According to r2SCAN, Cu₈TeS₅ [No. 216] has a unscreened plasma energy of free electrons of 1.92 eV, a lowest plasmon of 1.81 eV, a width of clear window above plasmon of 0.00 eV, a sunlight absorbed by an opaque piece of 55 %, a daylight through a 10 nm film of 78 % and a mean interband ε2 from 800 to 2500 nm of 26. At the r2SCAN+U shifted to the HSE06 gap level, Bi₂CrPaO₆ (bismuth chromium protactinium oxide) [No. 1] shows a calculated onset above band gap of 0.18 eV, an onset of direct absorption at 10 per μm of 2.74 eV, a direct absorption at 589 nm of 0.00 per μm and an efficiency of an ideal solar cell 0.5 μm thick by direct absorption of 15.9 %. At the r2SCAN+U level, the (101) surface of In2TiO3 [Pnma] (ending in In over In and O, from the bulk band edges) shows a surface ionization energy of 4.7 eV. At the BLYP level, InGaBi2 [P-4m2] shows a density of states within about 0.2 eV of the Fermi level of 0.183 states/eV per atom and a mean Fermi velocity of 4.542 10⁵ m/s. At the r2SCAN level, the (0001) surface of LuMgCuAs2 [P3m1] (remark: may be polar) shows a surface energy of 0.8 J/m2. At the HISS level, the (010) surface of Ir5RhAl6 [Cmmm] (12.7 Å film) (remark: doubtful: it includes the strain energy of another functional's geometry) shows a surface energy of 2.2 J/m2. According to r2SCAN, TiRhPdGe [I-4m2] has a quadrupole coupling size (Ge) of 34.1 MHz and a highest NQR line (Ge) of 5.69 MHz. According to r2SCAN, Ca2CuSn6 [Amm2] has a volume of 26 Å³/atom. According to r2SCAN, B2 CaCd [Pm-3m] has a volume of 28 Å³/atom. At the r2SCAN+U level, MgSc₂MoO₆ (magnesium scandium molybdenum oxide) [No. 1] shows a Neel temperature of 10 K, a mean field temperature of 14 K, a Curie Weiss temperature of -5.4 K, a magnon bandwidth of 4.8 meV, a fastest magnon speed of 1.9 km/s and a slowest magnon speed of 0.84 km/s. At the r2SCAN level, La₂NiN (lanthanum nickel nitride) [No. 63] shows a volume of 20 Å³/atom. According to r2SCAN + SOC, Tl₂Mg₃Cl₈ (thallium magnesium chloride) [No. 12] has a valence spin splitting of 0.00 meV, a valence spin splitting coefficient α of 0.00 eV Å, a conduction spin splitting of 0.00 meV and a conduction spin splitting coefficient α of 0.00 eV Å. At the r2SCAN level, Cr₄N (chromium nitride) [No. 109] shows a net moment of 0.0 μB/atom. At the r2SCAN level, intermetallic LaAg₂ [No. 74] shows a superconducting gap of 0.15 meV, a gap spread of 38 %, a London penetration depth of 63 nm, a coherence length of 380 nm, a Sommerfeld coefficient with phonon enhancement of 9.0 mJ/(K² mol of formula units) and a states of both spins at Fermi level of 0.81 per eV per atom. At the r2SCAN level, Y₂RhIrGe₂ (yttrium rhodium iridium germanide) [No. 26] shows a reflectance (450 nm) of 43 %, a reflectance (550 nm) of 45 %, a reflectance (633 nm) of 40 % and a reflectance (650 nm) of 41 %. According to r2SCAN+rVV10 with HSE06 band edges, P on Se's site in GeAsSe [C2/m] (in the growth that favours it most) has a formation energy with Fermi level in mid gap of 0.85 eV. According to r2SCAN, CaO₃ (calcium oxide) [No. 41] has a bulk modulus of 81 GPa. According to derived from AMSET without the carriers' screening of phonons (r2SCAN's bands fitted to HSE06's, with spin-orbit coupling), and from the phonons' Boltzmann equation (r2SCAN+rVV10), AgInTeSe [I212121] has a peak figure of merit with holes at 600 K for the lattice scaled from 300 K of 1.26. According to r2SCAN, CaPtInSn [C2/m] has a bulk modulus of 77 GPa. At the r2SCAN+rVV10 level, C15H13Cl3EuN3O [P-1] shows a site moments (Eu) of 6.06 μB. According to PET-OMAD-S (machine-learned potential), Ti6C [P-31m] has an energy of formation of -0.2 eV/atom. According to r2SCAN+rVV10, an orthorhombic Ca₃GeO (121)/cubic Si (110) stack has a work of separation of 1.63 J/m², a shortest distance across of 2.56 Å and an interface dipole of -2.83 eV. According to r2SCAN, Co3RuGa4 [Pmmm] has a resistivity times mean free path along worst axis of 24.5 ×10⁻¹⁶ Ω m². According to r2SCAN+rVV10 with HSE06 band edges, a Ni atom occupying a Ge lattice site (Ni(Ge)) in germanium disulfide (GeS₂) [No. 137] (remark: further charges may be stable) has an emission width at 300 K (electron capture at charge 0) of 0.29 eV. At the r2SCAN + SOC level, free carriers (electrons) in Li₂B₂Se₅ [No. 15] shows a Seebeck coefficient at 300 K (doping 1e+18 per cm³) of -488 μV/K, a Seebeck coefficient at 300 K (doping 1e+19 per cm³) of -292 μV/K and a Seebeck coefficient at 300 K (doping 1e+20 per cm³) of -118 μV/K. At the r2SCAN level, Pd8Al2Ge [C2/m] shows a resistivity times mean free path along worst axis of 14.9 ×10⁻¹⁶ Ω m². According to r2SCAN, LaYRu4P4 [P4/mmm] has a field gradient Vzz (La) of -4.67 ×10²¹ V/m², a field gradient's asymmetry (La) of 0.00, a quadrupole coupling size (La) of 23.3 MHz, a highest NQR line (La) of 4.99 MHz, a field gradient Vzz (Y) of -4.12 ×10²¹ V/m² and a field gradient's asymmetry (Y) of 0.00. At the r2SCAN level, SrPt4In [F-43m] (remark: metallic, and in good metals electrons carry most of the heat) shows an electronic thermal conductivity by Wiedemann Franz at 300 K of 24 W/(m K), a bulk over shear modulus of 3.21, a longitudinal sound speed of 3.80 km/s, a transverse sound speed of 1.79 km/s, a mean sound speed of 2.01 km/s, a Debye temperature of 225 K and a minimum lattice thermal conductivity of 0.58 W/(m K). According to r2SCAN, Tl2CdSiS4 [I-42m] has a calculated band gap of 1.4 eV. At the HSE06 level, MgZn2Mn3O8 [P1] shows a sizes of the largest moments within atomic spheres (Mn) of 3.34 μB. According to r2SCAN+U, a (110) slab of Na₂CuCrF₇ (sodium copper chromium fluoride) [No. 62] (outermost layer half a layer of F, subsurface F, F, 2 F, 2 F, Na₄Cu₂Cr₂, 2 F, 2 F, F, F, 2 F and F) has a moment within spheres of topmost atoms (Cr) of 2.39 μB and a moment within spheres of topmost atoms (Cu) of 0.75 μB. According to r2SCAN, LaSiP [No. 63] has a colour CIELAB (L*) of 65, a colour CIELAB (a*) of -1, a colour CIELAB (b*) of -6 and a colour CIELAB (C*) of 6.